Computed values

rVV10 run on PbH3BCl5NSi (space group P2_1/m, no. 11) finished: unit cell volume = 503.2 Å³, number of formula units Z = 2
GGA-PBEsol run on gallium phosphate (space group Pnma, no. 62) finished: unit cell volume (24 atoms) = 254.5 Å³
r2SCAN+rVV10 run on La2C2Cl (space group C2/c) finished: unit cell volume = 413.8 Å³, number of atoms in the cell = 20
HSE06 hybrid DFT run on La7Al5Ti3O24 (space group R3, no. 146) finished: unit cell volume (hexagonal axes) = 1334 Å³, number of atoms in the cell = 117
r2SCAN meta-GGA run on iron (space group Fm-3m, no. 225) (remark: doubtful) finished: unit cell volume = 39.68 Å³, number of atoms in the cell = 4
PET-OMat-S (machine-learned potential) run on Ge2Sb2S5 (space group Cm) finished: unit cell volume (Z = 2) = 446.3 Å³
rev-vdW-DF2 run on silicon diselenide (space group Ibam, no. 72) (remark: doubtful: it relaxed to a cell whose proportions differ from the given one's by over 8%) finished: unit cell volume (Z = 4) = 331.9 Å³, volume per atom = 27.66 Å³
r2SCAN meta-GGA run on WIrPt (space group Pnma) finished: unit cell volume (12 atoms) = 178.7 Å³